DFT results

When NH4AlBP2O8(OH) (space group No. 14) is calculated with DFT (r2SCAN), the B/G ratio is 1.44, the longitudinal sound velocity vL is 6.53 km/s, the speed of sound (transverse waves) is 3.92 km/s, the vm is 4.34 km/s, the Debye temperature is 613 K and the amorphous limit of the lattice thermal conductivity is 1.8 W/(m·K).